{"formula": "monoclinic YBaF₅", "sg": "C2/c, #15", "case": "holes", "xc": "HSE06 + SOC", "remark": "The holes are so heavy that they may hop rather than move in bands, which the calculation assumes", "Seebeck coefficient α for a doping density of 1e+18/cm³ at 600 K [μV K⁻¹]": 817, "Seebeck coefficient α for a doping density of 1e+19/cm³ at 600 K [μV K⁻¹]": 618, "Seebeck coefficient α for a doping density of 1e+20/cm³ at 600 K [μV K⁻¹]": 421, "Seebeck coefficient α for a doping density of 1e+21/cm³ at 600 K [μV K⁻¹]": 231}
{"formula": "monoclinic KH₄C₂PO₆", "sg": "P2₁, #4", "case": "holes", "xc": "r2SCAN + SOC", "remark": "The holes are so heavy that they may hop rather than move in bands, which the calculation assumes", "Seebeck coefficient α for a doping density of 1e+18/cm³ at 600 K [μV K⁻¹]": 804, "Seebeck coefficient α for a doping density of 1e+19/cm³ at 600 K [μV K⁻¹]": 606, "Seebeck coefficient α for a doping density of 1e+20/cm³ at 600 K [μV K⁻¹]": 407, "Seebeck coefficient α for a doping density of 1e+21/cm³ at 600 K [μV K⁻¹]": 206}
{"formula": "hexagonal AuLaGe", "sg": "P6₃mc, #186", "case": "n-type carriers", "xc": "r2SCAN + SOC", "remark": "The undoped crystal's own electrons and holes change the coefficient by 10 μV/K or more up to 10²¹ per cm³ at 300 K, up to 10²¹ at 600 K and up to 10²¹ at 900 K, and the second set's often at heavier doping and lower temperature too. Those values hang on the overlap, and on giving electrons and holes the same relaxation time. r2SCAN can close a real gap", "Seebeck coefficient α for a doping density of 1e+19/cm³ at 600 K [μV K⁻¹]": -9, "Seebeck coefficient α for a doping density of 1e+20/cm³ at 600 K [μV K⁻¹]": -12, "Seebeck coefficient α for a doping density of 1e+21/cm³ at 600 K [μV K⁻¹]": -30}
{"formula": "MgNb4O10", "sg": "P1", "case": "holes", "xc": "r2SCAN + SOC", "remark": "The undoped crystal's own electrons and holes change the coefficient by 10 μV/K or more up to 10¹⁹ per cm³ at 600 K and up to 10²⁰ at 900 K, and the second set's often at heavier doping and lower temperature too. Those values, of which some even have their sign reversed, hang on the gap, and on giving electrons and holes the same relaxation time. r2SCAN usually makes a gap too narrow. HSE06 gives these bands a gap of 1.26 eV", "Seebeck coefficient α for a doping density of 1e+18/cm³ at 600 K [μV K⁻¹]": -116, "Seebeck coefficient α for a doping density of 1e+19/cm³ at 600 K [μV K⁻¹]": 418, "Seebeck coefficient α for a doping density of 1e+20/cm³ at 600 K [μV K⁻¹]": 362, "Seebeck coefficient α for a doping density of 1e+21/cm³ at 600 K [μV K⁻¹]": 167}